Crystal  Space group  Method  Result
γ-tristrontium tungstate  -  r2SCAN  hole effective mass at 35° from the c axis 30 m_e
BaBe₂VF₈  R-3  r2SCAN+U  effective hole mass parallel to the ab plane 45 m_e
ZrSe₂S  P2₁/m  r2SCAN+rVV10  effective mass of holes in the b direction 0.20 m_e; effective mass of holes in a direction inclined at 22° to [10−1] 2.3 m_e; effective mass of holes in a direction inclined at 10° to [101] 4.4 m_e
MnVO₄  Imma  r2SCAN+U  effective mass of holes in the c direction 3.4 m_e; mh* (∥ a) 3.7 m_e; effective mass of holes in the b direction 19 m_e
TlLuP₂S₆  P2₁  r2SCAN  valence-band hole effective mass at an angle of 5° to a 0.59 m_e; effective mass of holes in the b direction 4.8 m_e; hole effective mass mh* at 5° from the (001) normal 8.0 m_e
C18H16N2S3  C2/c  r2SCAN+rVV10  effective mass of holes in the c direction 6.5 m_e
Tl₂YInBr₆  R3  r2SCAN+rVV10  effective hole mass parallel to the ab plane 1.1 m_e; effective mass of holes in the c direction 8.1 m_e
Pb(HF₂)F₃  C2/c  r2SCAN+rVV10  effective mass of holes in the b direction 4.6 m_e; effective hole mass along a direction tilted 16° from the normal to the b–c plane 7.5 m_e; hole effective mass at 16° from the c axis 49 m_e
Sr₂CrO₄Cl  Pbcm  r2SCAN+U  effective mass of holes in the b direction 18 m_e; effective mass of holes in the c direction 22 m_e; mh* (∥ a) 23 m_e
C₃H₄N₄  P2₁/c  r2SCAN+rVV10  hole effective mass mh* at 2° from the (001) normal 1.5 m_e; effective mass of holes in the b direction 3.5 m_e; valence-band hole effective mass at an angle of 2° to a 4.4 m_e
KAgSO₄  P31c  r2SCAN  effective hole mass parallel to the ab plane 2.0 m_e
PmTbS₃  Pnma  r2SCAN  mh* (∥ a) 0.74 m_e; effective mass of holes in the c direction 1.0 m_e; effective mass of holes in the b direction 1.0 m_e
RbInP₂S₇  C2  r2SCAN+rVV10  effective mass of holes in the b direction 0.92 m_e; effective hole mass along a direction tilted 12° from the normal to the b–c plane 1.9 m_e; hole effective mass at 12° from the c axis 8.4 m_e
Mg₃₀NiTiO₃₂  P4/mmm  r2SCAN+U  effective mass of holes in the c direction 0.79 m_e
C8H8Br2F2  P21/c  r2SCAN+rVV10  valence-band hole effective mass at an angle of 7° to a 4.5 m_e; effective mass of holes in the b direction 6.4 m_e; hole effective mass mh* at 7° from the (001) normal 39 m_e
Cs2In2Bi2O  C2/m  r2SCAN+rVV10  effective mass of holes in the b direction 0.68 m_e; hole effective mass at 14° from the c axis 0.80 m_e; effective hole mass along a direction tilted 14° from the normal to the b–c plane 1.9 m_e
RbPbSb  P6₃mc  r2SCAN+rVV10  effective hole mass parallel to the ab plane 0.44 m_e; effective mass of holes in the c direction 0.27 m_e
Na₂ThGeS₄  P2/m  r2SCAN  valence-band hole effective mass at an angle of 5° to a 0.29 m_e; effective mass of holes in the b direction 1.9 m_e; hole effective mass mh* at 5° from the (001) normal 2.1 m_e
AgCu4(PO4)3  C2/c  r2SCAN  hole effective mass mh* at 4° from the (001) normal 37 m_e
SrCoGe2O6  C2/c  r2SCAN+U  effective mass of holes in the c direction 15 m_e; effective mass of holes in the b direction 32 m_e
KPb₂TiBr₈  P-1  r2SCAN+U+rVV10  effective mass of holes in the b direction 3.4 m_e; effective mass of holes in a direction inclined at 4° to [10−1] 11 m_e; effective mass of holes in a direction inclined at 14° to [101] 28 m_e
K₃Cu₃Ta₂S₈  C2/c  r2SCAN+rVV10  effective mass of holes in the b direction 1.0 m_e; effective hole mass along a direction tilted 8° from the normal to the b–c plane 24 m_e; hole effective mass at 8° from the c axis 44 m_e
Cs₃SrPb₂Cl₉  P-3m1  r2SCAN+rVV10  effective hole mass parallel to the ab plane 0.66 m_e; effective mass of holes in the c direction 0.67 m_e
Sr₂UNpS₆  P2₁/c  r2SCAN+rVV10  hole effective mass mh* at 15° from the (001) normal 13 m_e; effective mass of holes in the b direction 18 m_e; valence-band hole effective mass at an angle of 15° to a 49 m_e
BaMnMoO₆  P312  r2SCAN+U  effective hole mass parallel to the ab plane 2.6 m_e; effective mass of holes in the c direction 4.7 m_e
RbCrF₆  R-3  r2SCAN+U  effective hole mass parallel to the ab plane 17 m_e; effective mass of holes in the c direction 12 m_e
C₂₄H₂₈N₂O₆  P-1  r2SCAN+rVV10  effective mass of holes in a direction inclined at 11° to [10−1] 14 m_e; effective hole mass along a direction tilted 25° from the normal to the b–c plane 23 m_e
Mn₂TiS₄  C2/m  r2SCAN  hole effective mass mh* at 30° from the (001) normal 0.67 m_e; effective mass of holes in the b direction 1.3 m_e; effective mass of holes in a direction inclined at 10° to [10−1] 4.8 m_e
C₆H₅N₃O₃  P2₁/c  r2SCAN+rVV10  effective mass of holes in the b direction 28 m_e; effective mass of holes in a direction inclined at 16° to [101] 43 m_e
Ca₃AgO₄  Cmmm  r2SCAN  mh* (∥ a) 1.6 m_e; effective mass of holes in the c direction 2.7 m_e; effective mass of holes in the b direction 35 m_e
Ag₂Sc₂GeO₆  C2/m  r2SCAN  effective mass of holes in a direction inclined at 7° to [10−1] 1.1 m_e; effective mass of holes in the b direction 1.8 m_e; effective mass of holes in a direction inclined at 3° to [101] 2.3 m_e
K₂AlHF₄  P4/mmm  r2SCAN  effective mass of holes in the c direction 2.8 m_e